Calculated properties

Q: What does DFT (r2SCAN) give for Mg2Ir5CuB2 (P4/mbm)?
A: The hull distance is 0.0 meV per atom, the cohesive energy Ec is 5.95 eV per atom, the electronic DOS g(EF) is 0.38 per eV per atom, the bare Sommerfeld coefficient is 8.9 mJ/(mol K²), the mass per unit volume is 14.29 g/cm3 and the DFT+SOC formation energy is -0.400 eV per atom.

Task: estimate the DFT (r2SCAN) result for Mo2Ru6B (Fm-3m).
Answer: hull distance 59 meV per atom, cohesive energy Ec 6.22 eV per atom, electronic DOS g(EF) 0.50 per eV per atom, bare Sommerfeld coefficient 10.71 mJ/(mol K²) and mass per unit volume 11.23 g/cm3

Q: What does DFT (r2SCAN) give for Sr2Cu3Sn5 (Ibam)?
A: The hull distance is 29 meV per atom, the cohesive energy Ec is 3.50 eV per atom, the electronic DOS g(EF) is 0.36 per eV per atom, the bare Sommerfeld coefficient is 8.5 mJ/(mol K²), the mass per unit volume is 6.72 g/cm3 and the DFT+SOC formation energy is -0.346 eV per atom.

Task: estimate the DFT (r2SCAN) result for SrCuAu4Ga2 (R-3m).
Answer: hull distance 94 meV per atom, cohesive energy Ec 3.49 eV per atom, electronic DOS g(EF) 0.34 per eV per atom, bare Sommerfeld coefficient 6.40 mJ/(mol K²), mass per unit volume 11.44 g/cm3 and DFT+SOC formation energy -0.363 eV per atom